At the PBEsol+DMFT level, Nb$_3$Mn$_5$Co$_3$Zn in P3m1 shows an electronic heat capacity coefficient γ of 44.05 mJ/(mol K²). According to PBEsol+DMFT, NiGaP in F$\bar{4}$3m has an electronic heat capacity coefficient γ of 2.262 mJ/(mol K²). According to PBEsol+DMFT, the (010) surface of Ti2NiAs in P21/m (3.6 Å film) has an electronic heat capacity coefficient γ of 22.216 mJ/(mol K²). At the PBEsol+DMFT level, AuCu$_2$GaS$_4$ in Fmm2 (remark: doubtful: differences from other cells or methods may come from unequal k-meshes, smearings or other settings) shows an electronic heat capacity coefficient γ of 17.432 mJ/(mol K²). At the PBEsol+DMFT level, TiTa$_7$ in P4/mmm shows an electronic heat capacity coefficient γ of 30.976 mJ/(mol K²). At the PBEsol+DMFT level, Ir$_2$Co$_3$PtAl$_2$ in Pmmm (ε$_{biax}$ = +1% in the (001) plane, all other strains zero) shows an electronic heat capacity coefficient γ of 60.536 mJ/(mol K²). At the PBEsol+DMFT level, the (100) surface of Rh2AgGa2 in P4/mbm (3.5 Å film) shows an electronic heat capacity coefficient γ of 5.640 mJ/(mol K²). At the PBEsol+DMFT level, the (0001) Pd$_3$Se$_2$ surface in R32 (thickness t = 5.2 Å) shows an electronic heat capacity coefficient γ of 13.350 mJ/(mol K²). At the PBEsol+DMFT level, TaPd in Pmma shows an electronic heat capacity coefficient γ of 4.672 mJ/(mol K²). According to PBEsol+DMFT, SrZrPd$_2$ in P4/mmm has an electronic heat capacity coefficient γ of 5.840 mJ/(mol K²). According to PBEsol+DMFT, a (100) film of LaPdGe2Si (about 11 Å thick (on the ordered crystal's own axes), with Pr for the outermost La) has an electronic heat capacity coefficient γ of 3.860 mJ/(mol K²). At the PBEsol+DMFT level, YNi2Mg3 in P6/mmm shows an electronic heat capacity coefficient γ of 9.198 mJ/(mol K²). According to PBEsol+DMFT, ordered TiTa$_{0.5}$Nb$_{0.5}$C$_2$ in P4mm has an electronic heat capacity coefficient γ of 2.684 mJ/(mol K²). At the PBEsol+DMFT level, Ni$_2$AgCuIn$_8$ in P422 shows an electronic heat capacity coefficient γ of 15.37 mJ/(mol K²). According to PBEsol+DMFT, ordered Hf$_2$Ir$_2$CoNiAl$_{1.5}$Ga$_{0.5}$ in Fmm2 has an electronic heat capacity coefficient γ of 24.400 mJ/(mol K²). Experiment gives Ti2GeC (P63/mmc) a Sommerfeld coefficient of 4.8 mJ/(mol K²) (MAX phase, low-temperature heat capacity). According to PBEsol+DMFT, MAX-phase Ti$_2$GeC has an electronic heat capacity coefficient γ of 5.188 mJ/(mol K²).